When CuSO4 (Pnma) is calculated with r²SCAN (remark: in its own antiferromagnetic order), the magnetic moment per formula unit is 0.00 μB.
When hexagonal CsEuTe2 (P6_3/mmc) is calculated with v2-sregTM (remark: another spin order may be lower), the magnetic moment per formula unit is 6.04 μB.
We ran r²SCAN on TaCuGa (Cmcm) and found that its magnetic moment per formula unit is 0.00 μB.
We ran r²SCAN on orthorhombic Cs2SmReN4 (Pmn2_1) (remark: 4f moments left out) and found that its magnetic moment per formula unit is 0.00 μB.
When triclinic Zn3Sn3P4 (P1) is calculated with r2SCAN+rVV10, the magnetic moment per formula unit is 0.00 μB.
When orthorhombic Bi4Se3S3 (Pmc2_1) is calculated with r2SCAN+rVV10, the magnetic moment per formula unit is 0.00 μB.
When rhombohedral VSnO2 (R-3m) is calculated with GGA-PBEsol (remark: other calculations of this phase find no net moment), the magnetic moment per formula unit is 1.84 μB.
When tetragonal MgTi4Pd4Al (P4/mmm) is calculated with r²SCAN, the magnetic moment per formula unit is 0.00 μB.
When orthorhombic Ag3SnF8 (C222) is calculated with r²SCAN (remark: the magnetic order is undecided), the magnetic moment per formula unit is 1.00 μB.
We ran r²SCAN on tetragonal Hf2Ti2Nb7Co (P4/mmm) (remark: the magnetic order is undecided) and found that its magnetic moment per formula unit is 0.00 μB.
We ran r2SCANh on tetragonal PbNi2V2O8 (I4_1cd) and found that its magnetic moment per formula unit is 0.00 μB.
When GeTeSe (Cc) is calculated with r2SCAN+rVV10, the magnetic moment per formula unit is 0.00 μB.